## LiP5 (Pna21)
DFT (r2SCAN) results
mean electron effective mass: 0.47 electron masses

## rutile nickel fluoride (P42/mnm)
r²SCAN+rVV10 results
formation energy: -2.3 eV per atom
lab value: formation enthalpy = -157.2 kcal/mol (298 K)

## TlPdH2F8 (P-1)
r²SCAN+rVV10 results
energy above hull: 68 meV/atom
cohesive energy: 3.23 eV/atom
density: 5.76 g/cm³
formation energy with spin-orbit coupling: -1.671 eV/atom

## orthorhombic chrome carbide, V_C[0], C-rich growth conditions, 4c site at fractional coordinates (0.1, 0.25, 0.29)
DFT (r2SCAN) results
formation energy: 0.3 eV

## Ag2Pd3Te8 (C2/m)
r²SCAN+rVV10 results
formation energy: -0.2 eV per atom

## HfTi2Ir3 (P4/mmm)
DFT (r2SCAN) results
remark: metallic, and in good metals electrons carry most of the heat
bulk over shear modulus: 2.76
longitudinal sound speed: 4.83 km/s
transverse sound speed: 2.39 km/s
mean sound speed: 2.68 km/s
Debye temperature: 319 K
minimum lattice thermal conductivity: 0.86 W/(m K)

## Sr2MnTeO6 (I4/m)
DFT (r2SCAN) results
Neel temperature: 53 K
mean field temperature: 103 K
Curie Weiss temperature: -241 K
magnon bandwidth: 19 meV
fastest magnon speed: 12 km/s
slowest magnon speed: 3.3 km/s

## melt-quenched amorphous HfO2, Br_O
hybrid DFT (HSE06) results
remark: this method failed its lab check; a learned potential made the glass; the carrier often lies away from the defect
standard deviation over sites of the transition level above valence band (+1/0): 0.22 eV
standard deviation over sites of the transition level above valence band (0/-1): 0.39 eV
standard deviation over sites of the transition level above valence band (+1/-1): 0.24 eV

## Cs4ZnSe3 (P213), (110)-oriented surface
r²SCAN+rVV10 results
surface ionization energy: 3.0 eV

## CaPtO3 (R-3), without spin polarization
DFT (r2SCAN) results
formation energy: -1.7 eV per atom

## Ca2Pt2Bi (C2/c)
DFT (r2SCAN) results
states at the Fermi level: 0.40 per eV per atom

## BaSrAuAl (R3m)
r²SCAN+rVV10 results
permittivity at 633 nm (ε1): -7.3
permittivity at 633 nm (ε2): 9.1

## Mg5FeNi2O8 (P4/mmm)
DFT (r2SCAN) results
remark: not the ground state
density: 4.687 g/cm³
mean distance to the nearest neighbour: 2.079 Å
lattice constant a: 4.232 Å
lattice constant c: 8.362 Å
mean distance from the Fe site to its 6 nearest neighbours: 2.105 Å

## Ca2CuNi2V3O12 (C2/c)
r²SCAN+U results
remark: the magnetic order is undecided
largest atomic moment: 1.69 μB
magnetisation: 0.00 T
lead of parallel spins over the best other order: -1 meV per magnetic atom

## Ba2GeTe2Se2 (P21/m), N_Te, 2e site (0.61, 0.25, 0.91)
hybrid DFT (HSE06) results
transition level above valence band (+1/-1): 0.91 eV
transition level below conduction band (+1/-1): 0.64 eV

## Cu2HgMnS4 (I-42m)
DFT (r2SCAN) results
site moments (Cu): -0.25 μB
site moments (Mn): 3.59 μB
site moments (S): -0.11 μB

## hexagonal zinc telluride (P63mc)
DFT (r2SCAN) results
band edge's slope at 300 K (conduction edge at a fixed lattice): -0.20 meV/K
band edge's zero point shift (conduction edge at a fixed lattice): -17 meV
band edge's shift at 300 K (conduction edge at a fixed lattice): -67 meV

## zircon-type scandium phosphate (I41/amd), V_Sc, at the defect's most favorable μ limit
r²SCAN with HSE06 band edges results
formation energy with Fermi level in mid gap: 1.41 eV

## W3As4 (C2/m)
DFT (r2SCAN) results
electrons per atom (filled shells, W 5d): 5.1
band centre from the Fermi level (filled shells, W 5d): -2.79 eV
electrons per atom (filled shells, As 4s): 1.6
band centre from the Fermi level (filled shells, As 4s): -11.39 eV
electrons per atom (filled shells, As 4p): 3.5
band centre from the Fermi level (filled shells, As 4p): -3.78 eV

## Sc3GaC (Pm-3m)
DFT (r2SCAN) results
density: 4.04 g/cm³
energy above competing phases: -154 meV/atom
cohesive energy: 5.29 eV/atom
states at Fermi level: 0.07 per eV per atom

## Cm ScAl3N4(010) on Fm-3m Al(111)
r²SCAN+rVV10 results
remark: this method missed its lab check
static permittivity of the film's bulk crystal along the normal: 9.08
electronic permittivity of the film's bulk crystal along the normal: 4.82

## CaCo3V4O12 (Im-3), Vac_V[0], 40-atom simulation cell, with respect to the elemental phases
AM05 results
remark: doubtful: it includes the strain energy of another functional's geometry
formation energy: 5.0 eV

## BaSr2Mg2 (P4/mbm)
DFT (r2SCAN) results
shear modulus: 7.6 GPa
Young's modulus: 19.6 GPa
Poisson ratio: 0.30
density: 2.70 g/cm³
hydrostatic bulk modulus: 16.0 GPa
universal anisotropy index: 2.8

## Hf2Pt2InBi (I-42d), Bi_Hf[0], 24-atom simulation cell, with respect to the elemental phases
DFT (LDA) results
remark: doubtful: it includes the strain energy of another functional's geometry
formation energy: 2.2 eV

## AgInTe2 (I-42d), Ag on In's site, in the growth that favours it most
r²SCAN+rVV10 with HSE06 band edges results
formation energy with Fermi level in mid gap: 0.87 eV

## Tl6SeI4 (P4/mnc)
vdW-DF3-opt2 results
lattice constant a: 9.147 Å
lattice constant c: 9.697 Å
lab value: a = 9.18, c = 9.68 Å

## C40 TaSi2 (P6422)
DFT (r2SCAN) results
formation energy: -0.5 eV per atom
lab value: formation enthalpy = -27.9 kcal/mol (298 K)

## SnO2 (Pbcn), at 600 K
DFT (r2SCAN) results
cubic forces at classical thermal displacements percent of harmonic: 18
four phonon percent of heat carrying phonons scattering: 5
tunnelling percent of conductivity: 9

## Pd4PtIn5 (P4/mmm)
DFT (r2SCAN) results
states at the Fermi level: 0.31 per eV per atom

## Ni2GaSe2S (Cc), at 300 K
DFT (r2SCAN) results
frequency below which heat is carried (50%): 43 cm-1
frequency below which heat is carried (90%): 102 cm-1

## BaSrLa2Ir (P4/mmm)
DFT (r2SCAN) results
width of hyperbolic range: 0.00 eV
mean interband ε2 from 800 to 2500 nm: 27

## Mg2PbSiBi4 (I-4)
PET-OMat-S (machine-learned potential) results
remark: without LO-TO splitting
highest zone-center phonon frequency: 280 cm⁻¹